Calculated properties

formula; space group; functional; cell volume V (8 atoms) [Å³]; volume per atom [Å³]
AgCu3Au3In; P-6m2; PBEsol; 124.1; 15.52